Calculated properties

Ba₃ZnTaNbO₉ in P3m1 was studied in DFT (LDA), where its computed smallest valence-to-conduction band gap at the same k-point equals 3.277 eV. Within r2SCAN+D3(BJ), C6H8N2O2 in P21/c (at 3 GPa) is found to have a computed smallest valence-to-conduction band gap at the same k-point of 2.370 eV.